First-principles data

Formula & Symmetry & Functional & EFG V_zz (S) [×10²¹ V/m²] & Quadrupole asymmetry parameter for sulfur & S NQCC (absolute value) [MHz] & Frequency of the uppermost S NQR line [MHz] \\
\hline
ZnGa2Te2S2 & C2 & r2SCAN+rVV10 & -10.7 & 0.39 & 17.9 & 9.20 \\